Simulation summary

According to r²SCAN, tetragonal Ga₂Pt₂La (P4/nmm) has a unscreened plasma energy of free electrons of 4.52 eV, a least unscreened plasma energy over polarisations of 2.64 eV, a lowest plasmon of 13.37 eV, a plasmonic quality −ε1/ε2 at 633 nm of 0.46, a sunlight absorbed by an opaque piece of 38 % and a daylight through a 10 nm film of 36 %.
According to r²SCAN, Ta2VCo9 (P4/mmm) has a unscreened plasma energy of free electrons of 3.66 eV, a least unscreened plasma energy over polarisations of 3.01 eV, a lowest plasmon of 16.58 eV, a sunlight absorbed by an opaque piece of 38 %, a daylight through a 10 nm film of 9 % and a width of hyperbolic range of 0.00 eV.
At the r²SCAN level, monoclinic Ga₂RhHf₂ (C2/m) shows a unscreened plasma energy of free electrons of 3.26 eV, a least unscreened plasma energy over polarisations of 2.48 eV, a lowest plasmon of 16.68 eV, a plasmonic quality −ε1/ε2 at 633 nm of 0.21, a sunlight absorbed by an opaque piece of 42 % and a daylight through a 10 nm film of 28 %.
At the r²SCAN level, orthorhombic IrZrHf₂N (Cmcm) shows a unscreened plasma energy of free electrons of 3.26 eV, a least unscreened plasma energy over polarisations of 2.52 eV, a lowest plasmon of 15.58 eV, a plasmonic quality −ε1/ε2 at 633 nm of 0.00, a sunlight absorbed by an opaque piece of 46 % and a daylight through a 10 nm film of 27 %.
At the r²SCAN level, tetragonal Pd₂GdSi₂ (I4/mmm) shows a unscreened plasma energy of free electrons of 5.00 eV, a least unscreened plasma energy over polarisations of 4.14 eV, a plasmonic quality −ε1/ε2 at 633 nm of 0.44, a sunlight absorbed by an opaque piece of 40 %, a daylight through a 10 nm film of 42 % and a mean interband ε2 from 800 to 2500 nm of 28.
According to r2SCAN+rVV10, tetragonal Bi₃Pd₄Ba₂Sb (P4̄m2) has a unscreened plasma energy of free electrons of 3.72 eV, a least unscreened plasma energy over polarisations of 1.70 eV, a lowest plasmon of 10.82 eV, a plasmonic quality −ε1/ε2 at 633 nm of 0.53, a sunlight absorbed by an opaque piece of 43 % and a daylight through a 10 nm film of 55 %.
According to r²SCAN, ScNbMo14 (Cmmm) has a unscreened plasma energy of free electrons of 6.10 eV, a least unscreened plasma energy over polarisations of 5.89 eV, a lowest plasmon of 11.12 eV, a plasmonic quality −ε1/ε2 at 633 nm of 0.15, a sunlight absorbed by an opaque piece of 33 % and a daylight through a 10 nm film of 15 %.
According to r²SCAN, orthorhombic Al₃Co (Pnma) has a unscreened plasma energy of free electrons of 2.78 eV, a least unscreened plasma energy over polarisations of 2.50 eV, a lowest plasmon of 17.91 eV, a sunlight absorbed by an opaque piece of 49 %, a daylight through a 10 nm film of 23 % and a width of hyperbolic range of 0.00 eV.
At the r²SCAN level, tetragonal ZnAg₂Sc₃ (P4/mmm) shows a unscreened plasma energy of free electrons of 4.54 eV, a lowest plasmon of 11.85 eV, a plasmonic quality −ε1/ε2 at 633 nm of 0.24, a sunlight absorbed by an opaque piece of 44 %, a daylight through a 10 nm film of 44 % and a width of hyperbolic range of 0.00 eV.
At the r²SCAN level, tetragonal ordered AuIn₀.₅Al₁.₅ (P4̄m2) shows a unscreened plasma energy of free electrons of 7.46 eV, a least unscreened plasma energy over polarisations of 7.19 eV, a lowest plasmon of 14.38 eV, a plasmonic quality −ε1/ε2 at 633 nm of 0.59, a sunlight absorbed by an opaque piece of 31 % and a daylight through a 10 nm film of 52 %.
According to r²SCAN, hexagonal Ti₂Zr₆Hf (P6/mmm) has a unscreened plasma energy of free electrons of 3.73 eV, a least unscreened plasma energy over polarisations of 3.50 eV, a lowest plasmon of 8.35 eV, a sunlight absorbed by an opaque piece of 40 %, a daylight through a 10 nm film of 16 % and a width of hyperbolic range of 0.00 eV.
According to r²SCAN, tetragonal BiOTeSe₂ (P4/nmm) has a unscreened plasma energy of free electrons of 5.94 eV, a least unscreened plasma energy over polarisations of 0.19 eV, a lowest plasmon of 7.03 eV, a sunlight absorbed by an opaque piece of 41 % and a width of hyperbolic range of 1.05 eV.